r²SCAN gives GdPdP in P63/mmc an absorption cross section per unit volume of a small sphere in water from 400 to 700 nm of 15 μm²/μm³ and an absorption cross section per unit volume of a small sphere in water from 700 to 1350 nm of 3.0 μm²/μm³.
r²SCAN gives CaAg2AlS4 in No. 121 an interband contribution to ε2 at 0.5 eV of 2.8, an interband contribution to ε2 at 0.75 eV of 6.7, an interband contribution to ε2 at 1 eV of 3.0, an interband contribution to ε2 at 1.25 eV of 1.4, an interband contribution to ε2 at 1.5 eV of 1.8 and an interband contribution to ε2 at 2 eV of 1.1.
r2SCAN with the coupling to phonons gives Zr2Mo2SiC3 in P63/mmc an electronic specific heat coefficient γ calculated with r2SCAN of 16.52 mJ/(mol K²).
r²SCAN gives Ta4ZnB in No. 124 a reflectance at 450 nm of 52 %, a reflectance at 550 nm of 54 %, a reflectance at 633 nm of 55 % and a reflectance at 650 nm of 55 %.
r2SCAN+U gives CaV4O8 in No. 8 (remark: without LO-TO splitting) a top zone-centre optical mode of 710 cm⁻¹.
r2SCAN+U gives potassium trichloridocuprate(II) in No. 62 a formation enthalpy of -1.34 eV/atom. In the lab, KCuCl3 (P21/c) shows a formation enthalpy of -667 kJ/mol (single crystal, 298.15 K).
r2SCAN+rVV10 gives a Ca2V2O7 (101)/LuTaO4 (010) stack a W_sep of 0.75 J m⁻², a minimum interfacial distance of 2.25 angstrom and an interface dipole of -1.45 eV.
r²SCAN predicts that LaYO2Te in No. 107 (remark: signs depend on the cell's orientation) has a Pockels coefficient r33 of 1.89 pm/V, a Pockels coefficient r51 of -0.80 pm/V and a Pockels coefficient r13 of -0.44 pm/V.
r2SCAN with HSE06 band edges predicts that an O vacancy (VO) in ordered Ge0.75Si0.25O2 in No. 154 (site 6c at 0.19 0.55 0.92, in the growth that favours it most) (remark: further charges may be stable) has a formation energy at the VBM for charge state +2 of -3.76 eV, a formation energy at the VBM for charge state 0 of 0.54 eV, a formation energy at the VBM for charge state -1 of 5.96 eV and a formation energy at the VBM for charge state -2 of 11.86 eV.
r2SCAN+rVV10 gives Ba2ZnTeSe5 in No. 36 a Vzz at the Zn nucleus of 7.30 ×10²¹ V/m², a Zn-site field-gradient asymmetry parameter of 0.22, a magnitude of CQ(Zn) of 21.5 MHz, a maximum zinc nuclear quadrupole resonance (NQR) frequency of 6.39 MHz, a Vzz at the Te nucleus of 9.10 ×10²¹ V/m² and a Te-site field-gradient asymmetry parameter of 0.90.
DD-r2SCANH with spin-orbit coupling predicts that PbMg8Zn3Te12 in No. 1 has a calculated E_gap of 2.46 eV.
HSEsol predicts that the (100) surface of SrZn2Sn2 in P21/m (14.0 Å film) (remark: doubtful) has a DOS within ~0.2 eV of EF of 0.216 states/eV per atom.